Simulation summary

| Formula | Symmetry | Functional | Result |
|---|---|---|---|
| Cs4PtAu3 | C2/m, no. 12 | r2SCAN+rVV10 | unit cell volume 599.4 Å³; number of formula units Z 2; volume per atom 37.46 Å³ |
| Y4Si3Ge5 | C2, no. 5 | r2SCAN meta-GGA | cell volume V 498.4 Å³; number of formula units Z 2 |
| Ag2HfSeO6 | Fm-3m, no. 225 | HSE06 hybrid DFT | conventional cell volume (Z = 4) 452.0 Å³ |
| LiCaBr3 | Pm-3m, no. 221 | DFT (PBEsol) | unit cell volume 172.2 Å³; number of formula units Z 1; volume per atom 34.45 Å³ |
| Gd2CrSbO7 | Imma, no. 74 | PBE+U | unit cell volume 561.9 Å³; number of formula units Z 4 |
| CuSCN | Pbca | vdW-DF2 | unit cell volume 579.5 Å³; number of atoms in the cell 32 |
| BaLaFeTaO6 | Cm, no. 8 | r2SCAN meta-GGA | unit cell volume (20 atoms) 265.3 Å³ |
| Cu2GaAsSe4 | I-42m, no. 121 | r2SCAN+rVV10 | unit cell volume 364.1 Å³; number of atoms in the cell 16; volume per atom 22.76 Å³ |